{"compound": "orthorhombic Mg3CdH5F3", "space_group": "Amm2", "method": "SevenNet-0 (machine-learned potential)", "unit cell volume [Å³]": 288.6, "number of formula units Z": 2}
{"compound": "Cs2AgCuO2", "space_group": "C2/m", "method": "DFT (r2SCAN)", "unit cell volume [Å³]": 336.0, "number of atoms in the cell": 12, "volume per atom [Å³]": 28.00}
{"compound": "monoclinic GaAlTe2", "space_group": "Cm", "method": "optB86b-vdW", "unit cell volume [Å³]": 743.3, "number of atoms in the cell": 24}
{"compound": "MgCuAgGeO4", "space_group": "I-4", "method": "DFT (LDA)", "unit cell volume [Å³]": 195.6, "number of atoms in the cell": 16}
{"compound": "monoclinic CsInAs", "space_group": "C2/m", "method": "DFT (r2SCAN)", "unit cell volume [Å³]": 432.2, "number of atoms in the cell": 12, "volume per atom [Å³]": 36.02}
{"compound": "trigonal In2GaScSb4", "space_group": "P3m1", "method": "DFT (PBEsol)", "unit cell volume [Å³]": 266.2, "number of formula units Z": 1}
{"compound": "trigonal Ba3Hf2ZrO9", "space_group": "P-3m1", "method": "MACE-MPA-0 (machine-learned potential)", "unit cell volume [Å³]": 225.8, "number of atoms in the cell": 15, "volume per atom [Å³]": 15.05}
{"compound": "triclinic SbB2CO6", "space_group": "P1", "method": "r²SCAN+rVV10", "unit cell volume (Z = 8) [Å³]": 980.0}
{"compound": "orthorhombic V3NiPt", "space_group": "Cmcm", "method": "DFT (PBEsol)", "unit cell volume [Å³]": 255.0, "number of atoms in the cell": 20}
{"compound": "cubic ScMg2TaO6", "space_group": "Fm-3m", "method": "DFT (LDA)", "unit cell volume (Z = 4) [Å³]": 488.2}
{"compound": "rhombohedral TaZrCrMo3", "space_group": "R3m", "method": "hybrid DFT (HSE06)", "unit cell volume (hexagonal axes) [Å³]": 298.6, "number of formula units Z": 3}
{"compound": "monoclinic YSi2", "space_group": "C2/m", "method": "PET-MAD-S 1.6 (machine-learned potential)", "unit cell volume (Z = 4) [Å³]": 238.4}
{"compound": "GeSi7C8", "space_group": "Pm", "method": "DFT (PBEsol)", "unit cell volume [Å³]": 168.4, "number of formula units Z": 1, "volume per atom [Å³]": 10.52}
{"compound": "LuBiI3Br3", "space_group": "R3", "method": "r²SCAN+D4", "unit cell volume (hexagonal axes) [Å³]": 943.0, "number of atoms in the cell": 24}
{"compound": "tetragonal La5Zn2Bi", "space_group": "I4/mcm", "method": "DFT (r2SCAN)", "unit cell volume [Å³]": 1007, "number of atoms in the cell": 32, "volume per atom [Å³]": 31.48}
{"compound": "monoclinic Pt3Ag7", "space_group": "C2/m", "method": "PET-OMAD-S (machine-learned potential)", "unit cell volume (20 atoms) [Å³]": 319.7}
{"compound": "tetragonal LaSnO", "space_group": "P4/nmm", "method": "DFT (r2SCAN)", "unit cell volume (Z = 2) [Å³]": 140.6}
{"compound": "orthorhombic Mg3VO4", "space_group": "Cmmm", "method": "DFT (r2SCAN)", "remark": "not the ground state", "unit cell volume (16 atoms) [Å³]": 152.5}
{"compound": "zinc-blende SnC", "space_group": "F-43m", "method": "r²SCAN+rVV10", "unit cell volume [Å³]": 127.7, "number of atoms in the cell": 8}
{"compound": "In5P4Sb", "space_group": "Imm2", "method": "DFT (r2SCAN)", "unit cell volume [Å³]": 548.1, "number of formula units Z": 2}
{"compound": "La3Zn3Ge2SbO14", "space_group": "P321", "method": "hybrid DFT (HSE06)", "unit cell volume (23 atoms) [Å³]": 315.8}
{"compound": "trigonal YAl2Ge2", "space_group": "P-3m1", "method": "DFT (r2SCAN)", "unit cell volume (Z = 1) [Å³]": 103.6}
{"compound": "cubic CoMg", "space_group": "Pm-3m", "method": "DFT (PBEsol)", "unit cell volume (Z = 1) [Å³]": 26.80}
{"compound": "tetragonal La2NpO4S", "space_group": "P4/mmm", "method": "r²SCAN+U", "unit cell volume (Z = 1) [Å³]": 137.8}